Simulation summary

Compound & Space group & System & Theory & Remark & Result & expt. \\
\hline
Ta₂GaAl & Cmcm & - & r2SCAN meta-GGA & - & interband ε2 (3 eV) 17; interband ε2 (5 eV) 10 & - \\
Al₄SnS₇ & Pc & - & r2SCAN meta-GGA & - & elastic constant (C44) 19.7 GPa; elastic constant (C55) 13.0 GPa; elastic constant (C66) 15.9 GPa; elastic constant (C15) -0.1 GPa; elastic constant (C25) -1.0 GPa; elastic constant (C35) -4.8 GPa & - \\
Ag2ZnMnO4 & P2/m & - & r2SCAN+U & - & net moment 0.0 μB per atom & - \\
Nd₂S₃ & Pnma & at 300 K & r2SCAN meta-GGA & - & median free path (heat carriers) 25 nm; median speed (heat carriers) 2.4 km/s; median lifetime (heat carriers) 9.0 ps & - \\
non-crystalline Si₀.₅₉C₀.₄₁ (density 2.348 g/cm³) & - & - & r2SCAN+rVV10 & a learned potential made the glass & Young's modulus 155.978 GPa; mean bond length 2.006 Å; formation energy 0.316 eV/atom; pressure -6.545 GPa & - \\
Ti₂V₂C₃ & R3m & - & r2SCAN meta-GGA & - & volume 11 Å³ per atom & - \\
(0 0 1)-oriented ScMnSi surface & P4/nmm & 13.3 Å film & DFT (PBEsol) & - & net moment 0.7 μB per atom & - \\
PbSe & P6₃/mmc & - & r2SCAN+rVV10 & - & energy of formation -0.5 eV per atom & PbSe (Fm-3m): formation enthalpy = -0.5332 eV/atom (298 K) \\